Computed values

| crystal | case | method | remark | standard deviation over sites of the +2/+1 transition level above the valence band edge [eV] | standard deviation over sites of the +1/0 transition level above the valence band edge [eV] | standard deviation over sites of the 0/-1 transition level above the valence band edge [eV] | standard deviation over sites of the +1/-1 transition level above the valence band edge [eV] |
|---|---|---|---|---|---|---|---|
| amorphous scandium-oxygen (40 at.% Sc and 60 at.% O) | copper interstitial | HSE06 | this method failed its lab check; a learned potential made the glass | 0.56 | 0.25 | 0.17 | 0.17 |